First-principles data

HfSi2P4 [R3m] by r²SCAN → unit-cell volume (hexagonal axes) 440.8 Å³, number of atoms in the cell 21
barium arsenide BaAs [P6_3/mmc] by GGA-PBEsol → unit-cell volume (4 atoms) 135.9 Å³, volume per atom 33.96 Å³
cadmium tin sulfide CdSnS [P2_1/m] by r²SCAN+rVV10 → unit-cell volume 149.3 Å³, number of formula units Z 2, volume per atom 24.88 Å³
barium copper oxide Ba2CuO3 [C2/m] by MACE-MPA-0 (machine-learned potential) → unit-cell volume 210.2 Å³, number of atoms in the cell 12
cubic perovskite strontium tin oxide by GGA-PBEsol → unit-cell volume 68.14 Å³, number of atoms in the cell 5, volume per atom 13.63 Å³
zircon-type lutetium vanadate [I4_1/amd] by TPSS → unit-cell volume 301.9 Å³, number of atoms in the cell 24
H2TaNbO6 [R-3] by GGA-PBE → unit-cell volume (hexagonal axes) 272.4 Å³, number of formula units Z 3
nickel oxide Ni33O32 [P-42m] by r²SCAN → unit-cell volume (Z = 1) 597.4 Å³
wurtzite CdO [P63mc] by MACE-MPA-0 (machine-learned potential) → unit-cell volume (Z = 2) 68.14 Å³
Sr-Ru-Ga compound SrRuGa4 [Pmma] by r²SCAN → unit-cell volume 235.8 Å³, number of formula units Z 2
barium titanium vanadium oxide Ba2TiVO6 [P4/mmm] by SevenNet-0 (machine-learned potential) → unit-cell volume (Z = 1) 130.2 Å³
WC-type MoN [P-6m2] by GGA-PBEsol → unit-cell volume 19.80 Å³, number of atoms in the cell 2, volume per atom 9.900 Å³
Ag2ZnSiO4 [I-4] by r²SCAN → unit-cell volume (16 atoms) 206.6 Å³
elemental silicon-I by GGA-PBEsol → unit-cell volume (8 atoms) 161.0 Å³
CaCuOS [Pmmm] by GGA-PBEsol → unit-cell volume 64.13 Å³, number of atoms in the cell 4
copper indium aluminum selenide Cu2InAlSe4 [P-3m1] by GGA-PBEsol → unit-cell volume 190.7 Å³, number of formula units Z 1